Simulation summary

LAK gives intermetallic CsKInBi (R3m, rhombohedral) (at 0.5 GPa) an average electron effective mass of 0.55 m_e.
r2SCAN gives Y3MgIn2 (Cmmm) an electrical resistivity along the a axis at 300 K of 27 μΩ-cm, an electrical resistivity along the b axis at 300 K of 60 μΩ-cm and a resistivity ρ_c at T = 300 K of 26 μΩ-cm.